r2SCAN+rVV10 gives LiScI4O12 (space group P-1) an electric field gradient Vzz at Li of 0.09 ×10²¹ V/m², an electric field gradient asymmetry η at the lithium nucleus of 0.21, a magnitude of the Li quadrupole coupling constant of 0.087 MHz, a position of the highest-frequency peak in the lithium NQR spectrum of 0.044 MHz, an electric field gradient Vzz at Sc of -2.01 ×10²¹ V/m² and an electric field gradient asymmetry η at the scandium nucleus of 0.98.

r²SCAN predicts that V4Ag2SrO12 (space group P4/nbm) has an electric field gradient Vzz at V of -5.02 ×10²¹ V/m², an electric field gradient asymmetry η at the vanadium nucleus of 0.33, a magnitude of the V quadrupole coupling constant of 6.31 MHz and a position of the highest-frequency peak in the vanadium NQR spectrum of 1.34 MHz.

r²SCAN predicts that Sn2Pd4Ba3 (space group C2/m) has an electric field gradient Vzz at Sn of 6.04 ×10²¹ V/m² and an electric field gradient asymmetry η at the tin nucleus of 0.93.

r²SCAN gives In3Au2AgY3 (space group P-62m) an electric field gradient Vzz at Y of -3.95 ×10²¹ V/m², an electric field gradient asymmetry η at the yttrium nucleus of 0.83, an electric field gradient Vzz at Ag of 4.97 ×10²¹ V/m², an electric field gradient asymmetry η at the silver nucleus of 0.00, an electric field gradient Vzz at In of -5.78 ×10²¹ V/m² and an electric field gradient asymmetry η at the indium nucleus of 0.05.

r2SCAN+rVV10 gives C16H12Cl2O2S (space group P-1) an electric field gradient Vzz at S of -19.4 ×10²¹ V/m², an electric field gradient asymmetry η at the sulfur nucleus of 0.18, a magnitude of the S quadrupole coupling constant of 32.6 MHz and a position of the highest-frequency peak in the sulfur NQR spectrum of 16.4 MHz.

r²SCAN predicts that PtRa2H4 (space group I4/mmm) has an electric field gradient Vzz at Ra of 7.41 ×10²¹ V/m² and an electric field gradient asymmetry η at the radium nucleus of 0.00.

r²SCAN gives Ir2CaSrN2 (space group P-4m2) an electric field gradient Vzz at Sr of -3.93 ×10²¹ V/m², an electric field gradient asymmetry η at the strontium nucleus of 0.00, a magnitude of the Sr quadrupole coupling constant of 29.0 MHz, a position of the highest-frequency peak in the strontium NQR spectrum of 4.84 MHz, an electric field gradient Vzz at Ca of -0.39 ×10²¹ V/m² and an electric field gradient asymmetry η at the calcium nucleus of 0.00.

r2SCAN+rVV10 predicts that Sn2GeI6 (space group P-31m) has an electric field gradient Vzz at I of 4.22 ×10²¹ V/m², an electric field gradient asymmetry η at the iodine nucleus of 0.85, a magnitude of the I quadrupole coupling constant of 70.2 MHz and a position of the highest-frequency peak in the iodine NQR spectrum of 19.0 MHz.

r2SCAN+rVV10 gives GaInMgSe4 (space group I-4) an electric field gradient Vzz at Mg of 0.43 ×10²¹ V/m², an electric field gradient asymmetry η at the magnesium nucleus of 0.00, a magnitude of the Mg quadrupole coupling constant of 2.05 MHz, a position of the highest-frequency peak in the magnesium NQR spectrum of 0.614 MHz, an electric field gradient Vzz at In of 0.45 ×10²¹ V/m² and an electric field gradient asymmetry η at the indium nucleus of 0.00.

r2SCAN+U predicts that Na3MnCO7P (space group P21/m) has an electric field gradient Vzz at Mn of 2.85 ×10²¹ V/m², an electric field gradient asymmetry η at the manganese nucleus of 0.15, a magnitude of the Mn quadrupole coupling constant of 22.7 MHz, a position of the highest-frequency peak in the manganese NQR spectrum of 6.78 MHz, an electric field gradient Vzz at C of 3.09 ×10²¹ V/m² and an electric field gradient asymmetry η at the carbon nucleus of 0.03.

r²SCAN gives SrRh2Ga2 (space group Fddd) an electric field gradient Vzz at Sr of -6.90 ×10²¹ V/m², an electric field gradient asymmetry η at the strontium nucleus of 0.84, a magnitude of the Sr quadrupole coupling constant of 50.9 MHz, a position of the highest-frequency peak in the strontium NQR spectrum of 7.98 MHz and an electric field gradient Vzz at Rh of 9.18 ×10²¹ V/m².

r2SCAN+rVV10 gives NbLiFr2Se4 (space group Fddd) an electric field gradient Vzz at Fr of 5.53 ×10²¹ V/m², an electric field gradient asymmetry η at the francium nucleus of 0.31, an electric field gradient Vzz at Li of -0.047 ×10²¹ V/m², an electric field gradient asymmetry η at the lithium nucleus of 0.33, a magnitude of the Li quadrupole coupling constant of 0.045 MHz and a position of the highest-frequency peak in the lithium NQR spectrum of 0.023 MHz.